r2SCAN predicts that CoFeHf₂ in Fm3̄m, no. 225 has a colour CIELAB (L*) of 76, a colour CIELAB (a*) of -2, a colour CIELAB (b*) of 1 and a colour CIELAB (C*) of 2.